First-principles data

vdW-DF3-opt2 gives monoclinic As2BaSb [C2/m] a volume of 29.6 Å³ per atom.